DFT results

1. (CHNCl₂)(Cl₂) [No. 2]: r2SCAN+D4 density ρ 1.96 g/cc
2. MgThTeO6 [P312]: DFT (r2SCAN) density ρ 6.79 g/cc, ΔE vs. competing phases -11 meV atom⁻¹, atomisation energy per atom 5.59 eV/atom
3. CsOH·4H₂O [No. 1]: r2SCAN+rVV10 density ρ 2.64 g/cc, atomisation energy per atom 3.56 eV/atom
4. BaNi₂As₂O₈ [No. 148]: DFT (PBE) density ρ 5.05 g/cc, ΔE vs. competing phases 27 meV atom⁻¹, atomisation energy per atom 4.69 eV/atom
5. cubic Laves phase Pd₂Eu: DFT (r2SCAN) density ρ 10.36 g/cc, atomisation energy per atom 4.21 eV/atom, density of states at the Fermi level 0.62 per eV per atom
6. YRh4Al6 [P-6m2]: DFT (r2SCAN) density ρ 6.25 g/cc, ΔE vs. competing phases 167 meV atom⁻¹, atomisation energy per atom 5.18 eV/atom, density of states at the Fermi level 0.37 per eV per atom
7. AlMoSi [No. 153], ISPIN = 1: DFT (r2SCAN) density ρ 5.90 g/cc, atomisation energy per atom 5.03 eV/atom, density of states at the Fermi level 0.54 per eV per atom
8. CoCaO₂ [No. 227]: r2SCAN+U density ρ 4.73 g/cc, ΔE vs. competing phases 53 meV atom⁻¹
9. Hf₂GeTe₂ [No. 160]: r2SCAN+rVV10 density ρ 8.60 g/cc, atomisation energy per atom 5.31 eV/atom, density of states at the Fermi level 0.238 per eV per atom
10. Cs₂TeI₂Cl₄ [No. 139]: r2SCAN+rVV10 density ρ 4.07 g/cc, ΔE vs. competing phases 18 meV atom⁻¹, atomisation energy per atom 2.73 eV/atom
11. Mn₂CaSrO₆ [No. 31]: DFT (r2SCAN) density ρ 5.22 g/cc, ΔE vs. competing phases 37 meV atom⁻¹, atomisation energy per atom 5.33 eV/atom
12. RuI₂F₄ [No. 12]: r2SCAN+rVV10 density ρ 5.32 g/cc, ΔE vs. competing phases 37 meV atom⁻¹, atomisation energy per atom 3.23 eV/atom
13. ScKS₂ [No. 166]: r2SCAN+rVV10 density ρ 2.72 g/cc, ΔE vs. competing phases -103 meV atom⁻¹, atomisation energy per atom 4.87 eV/atom
14. BeCaAs₂ [No. 11]: DFT (r2SCAN) density ρ 4.31 g/cc, ΔE vs. competing phases 14 meV atom⁻¹, atomisation energy per atom 3.70 eV/atom, density of states at the Fermi level 0.02 per eV per atom
15. MnLiAsO₄ [No. 7]: r2SCAN+U density ρ 3.63 g/cc
16. Hf₂PI₂ [No. 166]: optB86b-vdW density ρ 8.22 g/cc, density of states at the Fermi level 0.25 per eV per atom
17. MnCsO₂ [No. 141]: r2SCAN+U density ρ 4.57 g/cc, density of states at the Fermi level 0.29 per eV per atom
18. Sn₂K₂O₃ [No. 59]: DFT (r2SCAN) density ρ 4.11 g/cc, ΔE vs. competing phases -54 meV atom⁻¹, atomisation energy per atom 3.98 eV/atom; vs experiment: Sn2K2O3 (rhombohedral, R-3m): density = 3.98 g/cm³
19. Hg₂As₃Br [No. 15]: r2SCAN+D3 density ρ 7.67 g/cc, ΔE vs. competing phases -34 meV atom⁻¹
20. Pt₆TaGd [No. 225]: DFT (r2SCAN) density ρ 19.08 g/cc, ΔE vs. competing phases 38 meV atom⁻¹, atomisation energy per atom 6.60 eV/atom, density of states at the Fermi level 0.24 per eV per atom
21. MoTe₂ [No. 194]: r2SCAN+rVV10 density ρ 7.21 g/cc, ΔE vs. competing phases 17 meV atom⁻¹, atomisation energy per atom 3.96 eV/atom; vs experiment: MoTe2 (hexagonal, P63/mmc): density = 7.7 g/cm³ (298 K)
22. ScCl₃ [No. 148]: r2SCAN+D4 density ρ 2.41 g/cc, ΔE vs. competing phases -394 meV atom⁻¹; vs experiment: density = 2.39 g/cm³ (rhombohedral, 298 K, X-ray density)
23. Cu₂Cs₁₀Te₂Se₅ [No. 164]: DFT (PBE) density ρ 3.50 g/cc, ΔE vs. competing phases 34 meV atom⁻¹, atomisation energy per atom 2.60 eV/atom
24. Ga₂Cs₂As₂O₇ [No. 164]: r2SCAN+rVV10 density ρ 4.42 g/cc, ΔE vs. competing phases 22 meV atom⁻¹, atomisation energy per atom 4.45 eV/atom